Calculated properties

tetragonal Hf2Ti3N5 (I4/mmm, tetragonal) | MACE-MPA-0 (machine-learned potential) | unit-cell volume 211.4 Å³ | number of formula units Z 2 | volume per atom 10.57 Å³
monoclinic In2Ga3BAs6 (Pm, monoclinic) | DFT-LDA | volume of the unit cell (Z = 1) 266.2 Å³ | volume per atom 22.19 Å³
orthorhombic Cu2Hg3SiS6 (P212121, orthorhombic) | DFT (r2SCAN) | volume of the conventional unit cell 1047 Å³ | number of formula units Z 4
orthorhombic Sr2Cu3O5 (Cmmm, orthorhombic) | r2SCAN+U | unit cell volume 263.8 Å³ | number of atoms in the cell 20
zinc-blende CdSe (F-43m, cubic) | vdW-DF-cx | unit cell volume 226.1 Å³ | number of formula units Z 4
rhombohedral TiNbCN (R3m, rhombohedral) | DFT (PBEsol) | unit-cell volume (hexagonal axes, Z = 3) 122.5 Å³ | volume per atom 10.21 Å³
C24H15NF6O8S8 (P-1) | rVV10 | conventional cell volume (Z = 1) 653.3 Å³
CuAuAl2Se4 (I-4) | WC | cell volume (Z = 2) 370.1 Å³
tetragonal Co2PdPt (P4/mmm, tetragonal) | DFT (r2SCAN) | unit cell volume 53.38 Å³ | number of formula units Z 1 | volume per atom 13.34 Å³
BTaO4 (F-43m) | WC | cell volume V 442.4 Å³ | number of atoms in the cell 24
ThNiPH (P4/nmm) | DFT (r2SCAN) | unit-cell volume 115.4 Å³ | number of formula units Z 2
orthorhombic Mo3S7 (Cmcm, orthorhombic) | r2SCAN+rVV10 | cell volume (40 atoms) 798.8 Å³ | volume per atom 19.97 Å³
triclinic Ba4BiAs3O10 (P1, triclinic) | DFT (r2SCAN) | cell volume V 319.6 Å³ | number of atoms in the cell 18
monoclinic Sr2CaSbO6 (P21/c, monoclinic) | DFT (r2SCAN) | unit cell volume (20 atoms) 286.6 Å³
cubic In2Ge2S7 (Fd-3m, cubic) | DFT (PBEsol) | unit cell volume 1780 Å³ | number of atoms in the cell 88 | volume per atom 20.23 Å³
Sn2ZnN (C2/m) | DFT (PBEsol) | conventional cell volume 141.2 Å³ | number of formula units Z 2 | volume per atom 17.65 Å³
orthorhombic CsDyCdSe3 (Cmcm, orthorhombic) | DFT (r2SCAN) | cell volume V (24 atoms) 767.3 Å³
rhombohedral Pt2NiSi4 (R-3m, rhombohedral) | PET-OMat-S (machine-learned potential) | cell volume V (hexagonal axes, 21 atoms) 319.6 Å³
orthorhombic Rb2CuTaTe2Se2 (Fdd2, orthorhombic) | r2SCAN+rVV10 | unit cell volume (Z = 8) 2141 Å³
monoclinic TlFeSe2 (C2/m, monoclinic) | DFT (r2SCAN) | unit cell volume (Z = 4) 435.0 Å³ | volume per atom 27.19 Å³
orthorhombic VMoPd4 (Pmmm, orthorhombic) | DFT (r2SCAN) | volume of the unit cell (Z = 1) 87.66 Å³ | volume per atom 14.61 Å³
triclinic AgPd5Al (P1, triclinic) | DFT (r2SCAN) | unit cell volume 105.3 Å³ | number of formula units Z 1
orthorhombic ordered Ta0.5Nb0.5HfC2 (Pmmm, orthorhombic) | DFT (PBEsol) | unit cell volume 98.33 Å³ | number of atoms in the cell 8 | volume per atom 12.29 Å³
cubic Hf3TaRu4 (Im-3m, cubic) | DFT (r2SCAN) | unit cell volume 264.2 Å³ | number of atoms in the cell 16
rhombohedral CaRuN2 (R3m, rhombohedral) | rev-vdW-DF2 | volume of the unit cell (hexagonal axes) 172.2 Å³ | number of atoms in the cell 12
tetragonal ordered Hf0.5Ti0.5C (P4/mmm, tetragonal) | DFT (PBEsol) | volume of the conventional unit cell (4 atoms) 44.63 Å³ | volume per atom 11.16 Å³
tetragonal CuCd2AlS4 (I-4, tetragonal) | DFT (PBEsol) | unit cell volume (Z = 2) 337.4 Å³
tetragonal YFeC (P42/mmc, tetragonal) | DFT (r2SCAN) | unit cell volume (Z = 2) 95.76 Å³
MnTaBr6 (Pnnm) | r2SCAN+U+rVV10 | cell volume 468.8 Å³ | number of formula units Z 2
LuTaC (P3m1) | r2SCAN+rVV10 | cell volume V 48.33 Å³ | number of atoms in the cell 3
rock-salt CaS (Fm-3m, cubic) | DFT (PBEsol) | volume of the conventional unit cell (8 atoms) 179.8 Å³
orthorhombic FeScTaO5 (Pbca, orthorhombic) | r2SCAN+U | cell volume (64 atoms) 823.7 Å³